At the r²SCAN+rVV10 level, CuP<sub>2</sub>Se<sub>6</sub> (C2/c, No. 15) shows a plasma frequency ω<sub>p</sub> of 1.15 eV, a root-mean-square Fermi velocity of 1.80 ×10⁵ m/s, a ρ<sub>0</sub> × λ of 73.0 ×10⁻¹⁶ Ω m², a ħω_p,min of 0.90 eV, a max. plasma freq. of 1.40 eV and a ρλ product along the best axis of 52.9 ×10⁻¹⁶ Ω m².
According to r²SCAN, Sr<sub>2</sub>Cu<sub>4</sub>GaSn<sub>3</sub> (P-4m2, No. 115) has a plasma frequency ω<sub>p</sub> of 5.48 eV, a root-mean-square Fermi velocity of 7.82 ×10⁵ m/s, a ρ<sub>0</sub> × λ of 13.3 ×10⁻¹⁶ Ω m², a ħω_p,min of 4.89 eV, a max. plasma freq. of 5.75 eV and a ρλ product along the best axis of 11.8 ×10⁻¹⁶ Ω m².
At the r²SCAN level, MnCuAuZn (F-43m, No. 216) shows a plasma frequency ω<sub>p</sub> of 7.75 eV, a root-mean-square Fermi velocity of 9.59 ×10⁵ m/s, a ρ<sub>0</sub> × λ of 8.42 ×10⁻¹⁶ Ω m² and a spin polarisation of the current of 38 %.
At the r²SCAN level, Fe2NiGe2 (Pmma) shows a plasma frequency ω<sub>p</sub> of 2.45 eV, a root-mean-square Fermi velocity of 2.03 ×10⁵ m/s, a ρ<sub>0</sub> × λ of 18.3 ×10⁻¹⁶ Ω m², a ħω_p,min of 2.22 eV, a max. plasma freq. of 2.56 eV and a ρλ product along the best axis of 15.6 ×10⁻¹⁶ Ω m².
At the r²SCAN level, LaY4S5 (Immm) shows a plasma frequency ω<sub>p</sub> of 5.80 eV, a root-mean-square Fermi velocity of 7.81 ×10⁵ m/s, a ρ<sub>0</sub> × λ of 12.4 ×10⁻¹⁶ Ω m², a ħω_p,min of 5.37 eV, a max. plasma freq. of 6.19 eV and a ρλ product along the best axis of 10.9 ×10⁻¹⁶ Ω m².
According to r²SCAN, MnRh3In2 (Cmmm) has a plasma frequency ω<sub>p</sub> of 3.84 eV, a root-mean-square Fermi velocity of 6.56 ×10⁵ m/s, a ρ<sub>0</sub> × λ of 23.3 ×10⁻¹⁶ Ω m², a ħω_p,min of 3.61 eV, a max. plasma freq. of 4.17 eV and a ρλ product along the best axis of 20.0 ×10⁻¹⁶ Ω m².
According to r²SCAN, ZrPdZn<sub>2</sub> (Pmmn, No. 59) has a plasma frequency ω<sub>p</sub> of 3.45 eV, a root-mean-square Fermi velocity of 5.17 ×10⁵ m/s, a ρ<sub>0</sub> × λ of 22.3 ×10⁻¹⁶ Ω m², a ħω_p,min of 2.80 eV, a max. plasma freq. of 3.96 eV and a ρλ product along the best axis of 18.0 ×10⁻¹⁶ Ω m².
At the r²SCAN level, Sc<sub>3</sub>GaCN (P-3m1, No. 164) shows a plasma frequency ω<sub>p</sub> of 3.44 eV, a root-mean-square Fermi velocity of 4.02 ×10⁵ m/s, a ρ<sub>0</sub> × λ of 20.3 ×10⁻¹⁶ Ω m², a ħω_p,min of 0.54 eV, a max. plasma freq. of 4.19 eV and a ρλ product along the best axis of 13.7 ×10⁻¹⁶ Ω m².
At the r²SCAN+rVV10 level, La2SnBi5 (Cmmm) shows a plasma frequency ω<sub>p</sub> of 5.73 eV, a root-mean-square Fermi velocity of 8.43 ×10⁵ m/s, a ρ<sub>0</sub> × λ of 13.4 ×10⁻¹⁶ Ω m², a ħω_p,min of 5.65 eV, a max. plasma freq. of 5.77 eV and a ρλ product along the best axis of 13.3 ×10⁻¹⁶ Ω m².
At the r²SCAN level, Rh3In (I4/mmm) shows a plasma frequency ω<sub>p</sub> of 2.65 eV, a root-mean-square Fermi velocity of 2.33 ×10⁵ m/s, a ρ<sub>0</sub> × λ of 21.0 ×10⁻¹⁶ Ω m², a ħω_p,min of 2.62 eV, a max. plasma freq. of 2.71 eV and a ρλ product along the best axis of 20.3 ×10⁻¹⁶ Ω m².
At the r²SCAN level, Ca<sub>8</sub>PtAg<sub>2</sub> (C2/m, No. 12) shows a plasma frequency ω<sub>p</sub> of 3.05 eV, a root-mean-square Fermi velocity of 3.67 ×10⁵ m/s, a ρ<sub>0</sub> × λ of 21.2 ×10⁻¹⁶ Ω m², a ħω_p,min of 2.96 eV, a max. plasma freq. of 3.15 eV and a ρλ product along the best axis of 20.3 ×10⁻¹⁶ Ω m².
At the r²SCAN level, Mn<sub>6</sub>Co<sub>5</sub>Ru (Immm, No. 71) shows a plasma frequency ω<sub>p</sub> of 2.93 eV, a root-mean-square Fermi velocity of 2.18 ×10⁵ m/s, a ρ<sub>0</sub> × λ of 15.0 ×10⁻¹⁶ Ω m², a ħω_p,min of 2.89 eV, a max. plasma freq. of 2.97 eV and a ρλ product along the best axis of 14.4 ×10⁻¹⁶ Ω m².
According to r²SCAN, Co2FeSe4 (Cm) has a plasma frequency ω<sub>p</sub> of 1.23 eV, a root-mean-square Fermi velocity of 1.68 ×10⁵ m/s, a ρ<sub>0</sub> × λ of 58.2 ×10⁻¹⁶ Ω m², a ħω_p,min of 0.78 eV, a max. plasma freq. of 1.44 eV and a ρλ product along the best axis of 44.2 ×10⁻¹⁶ Ω m².
At the r²SCAN level, TaNb5C4 (C2/m) shows a plasma frequency ω<sub>p</sub> of 3.19 eV, a root-mean-square Fermi velocity of 4.30 ×10⁵ m/s, a ρ<sub>0</sub> × λ of 22.3 ×10⁻¹⁶ Ω m², a ħω_p,min of 2.34 eV, a max. plasma freq. of 3.67 eV and a ρλ product along the best axis of 17.4 ×10⁻¹⁶ Ω m².
At the r²SCAN level, Zr<sub>5</sub>TaRh<sub>6</sub> (C2/m, No. 12) shows a plasma frequency ω<sub>p</sub> of 3.56 eV, a root-mean-square Fermi velocity of 4.36 ×10⁵ m/s, a ρ<sub>0</sub> × λ of 17.9 ×10⁻¹⁶ Ω m², a ħω_p,min of 2.26 eV, a max. plasma freq. of 4.57 eV and a ρλ product along the best axis of 11.0 ×10⁻¹⁶ Ω m².
At the r²SCAN level, La<sub>2</sub>Pd<sub>4</sub>SbAs<sub>3</sub> (P-4m2, No. 115) shows a plasma frequency ω<sub>p</sub> of 3.58 eV, a root-mean-square Fermi velocity of 4.74 ×10⁵ m/s, a ρ<sub>0</sub> × λ of 20.0 ×10⁻¹⁶ Ω m², a ħω_p,min of 2.92 eV, a max. plasma freq. of 3.87 eV and a ρλ product along the best axis of 16.9 ×10⁻¹⁶ Ω m².
According to r²SCAN, Y<sub>2</sub>Pt<sub>3</sub>AuSi<sub>4</sub> (P-4m2, No. 115) has a plasma frequency ω<sub>p</sub> of 5.28 eV, a root-mean-square Fermi velocity of 7.52 ×10⁵ m/s, a ρ<sub>0</sub> × λ of 13.5 ×10⁻¹⁶ Ω m², a ħω_p,min of 4.07 eV, a max. plasma freq. of 5.79 eV and a ρλ product along the best axis of 11.4 ×10⁻¹⁶ Ω m².
At the r²SCAN level, Ti5SiSb2 (I4/mcm) shows a plasma frequency ω<sub>p</sub> of 2.43 eV, a root-mean-square Fermi velocity of 2.19 ×10⁵ m/s, a ρ<sub>0</sub> × λ of 20.3 ×10⁻¹⁶ Ω m², a ħω_p,min of 1.89 eV, a max. plasma freq. of 3.25 eV and a ρλ product along the best axis of 12.8 ×10⁻¹⁶ Ω m².
According to r²SCAN, CaAgAl<sub>3</sub> (I4mm, No. 107) has a plasma frequency ω<sub>p</sub> of 5.35 eV, a root-mean-square Fermi velocity of 7.72 ×10⁵ m/s, a ρ<sub>0</sub> × λ of 14.0 ×10⁻¹⁶ Ω m², a ħω_p,min of 4.75 eV, a max. plasma freq. of 5.63 eV and a ρλ product along the best axis of 13.3 ×10⁻¹⁶ Ω m².
According to r²SCAN, Na<sub>3</sub>Li<sub>4</sub>Sn<sub>2</sub> (P-3m1, No. 164) has a plasma frequency ω<sub>p</sub> of 2.91 eV, a root-mean-square Fermi velocity of 5.08 ×10⁵ m/s, a ρ<sub>0</sub> × λ of 31.7 ×10⁻¹⁶ Ω m², a ħω_p,min of 1.09 eV, a max. plasma freq. of 3.47 eV and a ρλ product along the best axis of 22.6 ×10⁻¹⁶ Ω m².
According to r²SCAN, NbNi<sub>5</sub> (F-43m, No. 216) has a plasma frequency ω<sub>p</sub> of 3.12 eV, a root-mean-square Fermi velocity of 2.69 ×10⁵ m/s, a ρ<sub>0</sub> × λ of 14.8 ×10⁻¹⁶ Ω m² and a spin polarisation of the current of -37 %.
According to r²SCAN+U, Fe<sub>3</sub>W(PO<sub>4</sub>)<sub>6</sub> (R3, No. 146) has a plasma frequency ω<sub>p</sub> of 0.63 eV, a root-mean-square Fermi velocity of 1.11 ×10⁵ m/s, a ρ<sub>0</sub> × λ of 152 ×10⁻¹⁶ Ω m², a ħω_p,min of 0.29 eV, a max. plasma freq. of 1.00 eV and a ρλ product along the best axis of 61.6 ×10⁻¹⁶ Ω m².
According to r²SCAN, NpPd<sub>2</sub>Ge<sub>2</sub> (I4/mmm, No. 139) has a plasma frequency ω<sub>p</sub> of 4.16 eV, a root-mean-square Fermi velocity of 4.89 ×10⁵ m/s, a ρ<sub>0</sub> × λ of 14.8 ×10⁻¹⁶ Ω m², a ħω_p,min of 3.57 eV, a max. plasma freq. of 5.14 eV and a ρλ product along the best axis of 10.4 ×10⁻¹⁶ Ω m².
According to r²SCAN, In3Ga8Sn (P3m1) has a plasma frequency ω<sub>p</sub> of 8.29 eV, a root-mean-square Fermi velocity of 11.8 ×10⁵ m/s, a ρ<sub>0</sub> × λ of 8.83 ×10⁻¹⁶ Ω m², a ħω_p,min of 7.61 eV, a max. plasma freq. of 8.61 eV and a ρλ product along the best axis of 8.34 ×10⁻¹⁶ Ω m².
According to r²SCAN, Rh<sub>3</sub>IrB<sub>3</sub> (R-3, No. 148) has a plasma frequency ω<sub>p</sub> of 3.55 eV, a root-mean-square Fermi velocity of 3.49 ×10⁵ m/s, a ρ<sub>0</sub> × λ of 14.3 ×10⁻¹⁶ Ω m², a ħω_p,min of 3.15 eV, a max. plasma freq. of 3.73 eV and a ρλ product along the best axis of 13.2 ×10⁻¹⁶ Ω m².
According to r²SCAN, NaCu<sub>2</sub>HgF<sub>8</sub> (I422, No. 97) has a plasma frequency ω<sub>p</sub> of 0.92 eV, a root-mean-square Fermi velocity of 0.98 ×10⁵ m/s, a ρ<sub>0</sub> × λ of 60.8 ×10⁻¹⁶ Ω m², a ħω_p,min of 0.74 eV, a max. plasma freq. of 1.21 eV and a ρλ product along the best axis of 40.8 ×10⁻¹⁶ Ω m².
At the r²SCAN level, Y<sub>5</sub>MgS<sub>6</sub> (C2/m, No. 12) shows a plasma frequency ω<sub>p</sub> of 3.68 eV, a root-mean-square Fermi velocity of 5.53 ×10⁵ m/s, a ρ<sub>0</sub> × λ of 22.0 ×10⁻¹⁶ Ω m², a ħω_p,min of 3.08 eV, a max. plasma freq. of 4.29 eV and a ρλ product along the best axis of 17.3 ×10⁻¹⁶ Ω m².
At the r²SCAN level, Nb<sub>2</sub>Ni<sub>9</sub>Al (P4/mmm, No. 123) shows a plasma frequency ω<sub>p</sub> of 2.32 eV, a root-mean-square Fermi velocity of 1.86 ×10⁵ m/s, a ρ<sub>0</sub> × λ of 19.6 ×10⁻¹⁶ Ω m², a ħω_p,min of 1.79 eV, a max. plasma freq. of 2.55 eV and a ρλ product along the best axis of 15.7 ×10⁻¹⁶ Ω m².
At the r²SCAN level, MgTi<sub>4</sub>InC<sub>2</sub> (P-6m2, No. 187) shows a plasma frequency ω<sub>p</sub> of 3.65 eV, a root-mean-square Fermi velocity of 4.40 ×10⁵ m/s, a ρ<sub>0</sub> × λ of 17.2 ×10⁻¹⁶ Ω m², a ħω_p,min of 1.62 eV, a max. plasma freq. of 4.32 eV and a ρλ product along the best axis of 12.5 ×10⁻¹⁶ Ω m².
At the r²SCAN level, Y<sub>4</sub>CuGe<sub>8</sub> (Pmm2, No. 25) shows a plasma frequency ω<sub>p</sub> of 4.30 eV, a root-mean-square Fermi velocity of 6.84 ×10⁵ m/s, a ρ<sub>0</sub> × λ of 20.2 ×10⁻¹⁶ Ω m², a ħω_p,min of 1.53 eV, a max. plasma freq. of 5.39 eV and a ρλ product along the best axis of 13.0 ×10⁻¹⁶ Ω m².
At the r²SCAN level, YAgP<sub>2</sub> (P4/nmm, No. 129) shows a plasma frequency ω<sub>p</sub> of 5.01 eV, a root-mean-square Fermi velocity of 9.99 ×10⁵ m/s, a ρ<sub>0</sub> × λ of 21.8 ×10⁻¹⁶ Ω m², a ħω_p,min of 1.03 eV, a max. plasma freq. of 6.10 eV and a ρλ product along the best axis of 14.8 ×10⁻¹⁶ Ω m².
At the r²SCAN level, Sr3Au2 (R-3) shows a plasma frequency ω<sub>p</sub> of 2.28 eV, a root-mean-square Fermi velocity of 3.51 ×10⁵ m/s, a ρ<sub>0</sub> × λ of 35.7 ×10⁻¹⁶ Ω m², a ħω_p,min of 2.03 eV, a max. plasma freq. of 2.71 eV and a ρλ product along the best axis of 26.9 ×10⁻¹⁶ Ω m².